DFT results

According to MGGAC, AgLi2LaP2 (P-3m1) has a conduction-band effective mass of 0.27 m_e.